Simulation summary

## monoclinic Ti6O11(OH)2 (hydrogen hexatitanate) (space group C2/m)
DFT (r2SCAN) results
energy above hull: 36 meV/atom
cohesive energy: 6.28 eV/atom
density: 3.25 g/cm³

## parapierrotite (TlSb5S8)
r2SCAN+rVV10 results
energy above hull: 0.0 meV/atom
cohesive energy: 3.27 eV/atom
density: 4.94 g/cm³
formation energy with spin-orbit coupling: -0.330 eV/atom
lab value: density 5.07 g/cm³ (directly measured density)

## rhombohedral intermetallic Ba6RhAu2In (space group R3)
DFT (r2SCAN) results
energy above hull: 75 meV/atom
cohesive energy: 3.14 eV/atom
density: 5.59 g/cm³
formation energy with spin-orbit coupling: -0.445 eV/atom

## K2TbIO6 (space group Fm-3m)
DFT (r2SCAN) results
remark: 4f levels left out
energy above hull: 0.0 meV/atom
density: 5.44 g/cm³
formation energy with spin-orbit coupling: -1.881 eV/atom

## tetragonal Cs3SbCl7 (space group P4/mbm)
r2SCAN+rVV10 results
energy above hull: 45 meV/atom
cohesive energy: 3.07 eV/atom
density: 3.44 g/cm³
formation energy with spin-orbit coupling: -1.768 eV/atom

## triclinic C36H30Ge2O2 (space group P-1)
r2SCAN+rVV10 results
energy above hull: 232 meV/atom
cohesive energy: 5.15 eV/atom
density: 1.46 g/cm³

## C16H10Cl4O6Zn (space group P-1)
r2SCAN+rVV10 results
energy above hull: 284 meV/atom
cohesive energy: 5.00 eV/atom
density: 1.94 g/cm³

## tetragonal zinc beryllium telluride (ZnBeTe2) (space group I-42d)
r2SCAN+rVV10 results
energy above hull: 6 meV/atom
cohesive energy: 3.14 eV/atom
density: 5.46 g/cm³
formation energy with spin-orbit coupling: -0.481 eV/atom

## rhombohedral potassium gold arsenide (K3Au3As2) (space group R-3m)
r2SCAN+rVV10 results
energy above hull: 0.0 meV/atom
cohesive energy: 3.08 eV/atom
density: 6.66 g/cm³
formation energy with spin-orbit coupling: -0.534 eV/atom

## trigonal potassium radium copper fluoride (KRaCuF6) (space group P312)
DFT (r2SCAN) results
energy above hull: 63 meV/atom
cohesive energy: 4.06 eV/atom
density: 4.47 g/cm³
formation energy with spin-orbit coupling: -2.783 eV/atom

## cubic NbFeCaSrO6 (space group F-43m)
r2SCAN+U results
energy above hull: 59 meV/atom
density: 5.00 g/cm³

## monoclinic Ba3AsN (space group C2/m)
r2SCAN+rVV10 results
energy above hull: 0.0 meV/atom
cohesive energy: 3.98 eV/atom
density: 5.52 g/cm³

## La4SbP2 (space group Cmcm)
r2SCAN+rVV10 results
energy above hull: 28 meV/atom
cohesive energy: 5.32 eV/atom
density: 5.64 g/cm³
formation energy with spin-orbit coupling: -1.498 eV/atom

## orthorhombic sodium gallium fluoride (Na2GaF5) (space group Cmcm)
DFT (r2SCAN) results
energy above hull: 32 meV/atom
cohesive energy: 4.15 eV/atom
density: 3.06 g/cm³

## Ag2NpO4 (space group C2/m)
r2SCAN+U results
energy above hull: 0.0 meV/atom
density: 8.24 g/cm³

## monoclinic lead tungsten oxide (Pb3WO6) (space group P21/c)
r2SCAN+rVV10 results
energy above hull: 45 meV/atom
cohesive energy: 5.22 eV/atom
density: 8.82 g/cm³
formation energy with spin-orbit coupling: -1.658 eV/atom

## BiAlSCl4 (space group I-4)
r2SCAN+rVV10 results
energy above hull: 6 meV/atom
cohesive energy: 3.50 eV/atom
density: 3.56 g/cm³
formation energy with spin-orbit coupling: -1.364 eV/atom

## monoclinic thallium actinium bismuth telluride (Tl3AcBi2Te6) (space group C2/m)
r2SCAN+rVV10 results
energy above hull: 24 meV/atom
cohesive energy: 3.24 eV/atom
density: 7.69 g/cm³
formation energy with spin-orbit coupling: -0.587 eV/atom

## orthorhombic potassium tin fluoride (K2SnF4) (space group Fdd2)
DFT (r2SCAN) results
energy above hull: 58 meV/atom
cohesive energy: 3.93 eV/atom
density: 3.17 g/cm³
formation energy with spin-orbit coupling: -2.711 eV/atom

## hexagonal SrAl12O19 (strontium hexaaluminate) (space group P63mc)
DFT (r2SCAN) results
energy above hull: 0.0 meV/atom
cohesive energy: 6.41 eV/atom
density: 4.02 g/cm³

## orthorhombic Ba2AsSe3Br (space group Pnma)
r2SCAN+rVV10 results
energy above hull: 0.0 meV/atom
cohesive energy: 4.13 eV/atom
density: 5.09 g/cm³

## monoclinic francium molybdenum bromide (FrMoBr6) (space group C2/c)
r2SCAN+U+rVV10 results
energy above hull: 89 meV/atom
density: 5.11 g/cm³
formation energy with spin-orbit coupling: -0.902 eV/atom

## orthorhombic barium strontium manganese selenide (BaSrMnSe3) (space group Cmcm)
r2SCAN+rVV10 results
energy above hull: 41 meV/atom
cohesive energy: 4.50 eV/atom
density: 4.83 g/cm³

## orthorhombic barium iron nitride (BaFeN2) (space group Cmce)
DFT (r2SCAN) results
energy above hull: 0.0 meV/atom
cohesive energy: 4.65 eV/atom
density: 5.81 g/cm³